{"compound": "tetragonal BiZn4Pd15", "space_group": "P4/mmm", "method": "r²SCAN", "field gradient Vzz (Bi) [×10²¹ V/m²]": 7.58, "field gradient's asymmetry (Bi)": 0.00, "quadrupole coupling size (Bi) [MHz]": 77.4, "highest NQR line (Bi) [MHz]": 12.9}
{"compound": "monoclinic VZr2S4Te2", "space_group": "Cm", "method": "HSE06+D3(BJ)", "largest spin moment on one atom [μB]": 1.807}
{"compound": "tetragonal InZnMg2", "space_group": "P4/mmm", "system": "(100) facet, terminated by half a layer of Mg, with ZnIn beneath", "method": "r²SCAN", "outer atoms move out from slab middle (Mg) [Å]": -0.12}
{"compound": "monoclinic In4AsP3S8Se8", "space_group": "C2", "method": "HSE06", "calculated band gap [eV]": 2.60}
{"compound": "monoclinic Fe2CoBr8", "space_group": "C2/m", "method": "r²SCAN+U+rVV10", "field gradient Vzz (Co) [×10²¹ V/m²]": -7.91, "field gradient's asymmetry (Co)": 0.84, "quadrupole coupling size (Co) [MHz]": 80.3, "highest NQR line (Co) [MHz]": 15.9, "field gradient Vzz (Fe) [×10²¹ V/m²]": -4.03, "field gradient's asymmetry (Fe)": 0.72}
{"compound": "hexagonal AlRhTi", "space_group": "P-62m", "method": "r²SCAN", "formation energy [eV per atom]": -0.84}
{"compound": "monoclinic AuPd2Br6", "space_group": "C2/m", "method": "HSE06", "sizes of the largest moments within atomic spheres (Au) [μB]": 0.36}
{"compound": "trigonal Zn2KRbP2", "space_group": "P-3m1", "method": "PBEsol", "elastic Debye temperature [K]": 318.7}
{"compound": "tetragonal AcNaCl4", "space_group": "I4_1/amd", "method": "r²SCAN+rVV10", "distance to the next valence band [eV]": 0.22}
{"compound": "orthorhombic magnesium tin nitride", "method": "r²SCAN", "largest longitudinal e [C/m²]": 1.31, "largest longitudinal d [pC/N]": 8.8, "largest shear d [pC/N]": 11.2, "size of hydrostatic d [pC/N]": 1.1, "largest longitudinal g [mV m/N]": 81.1, "largest thickness coupling k2 [%]": 7.8}
{"compound": "monoclinic Ag2CsBrCl2", "space_group": "P2_1/m", "method": "r²SCAN+rVV10", "volume [Å³ per atom]": 28.8}
{"compound": "orthorhombic Ta3LiN4", "space_group": "Pnnm", "system": "start: HSE06", "method": "G₀W₀@HSE06 with spin-orbit coupling", "margin of the class by G0W0 [eV]": 0.72, "inversion energy by G0W0 (negative if inverted) [eV]": -0.72, "lasting inversion energy by G0W0 [eV]": -0.72}